{"formula": "NaLiPtF6", "sg": "P-31c", "xc": "r2SCAN meta-GGA", "convex hull distance ΔE_hull [meV per atom]": 51, "cohesive energy [eV per atom]": 3.79, "density [g/cm3]": 5.14, "energy of formation including the spin-orbit interaction [eV per atom]": -2.293}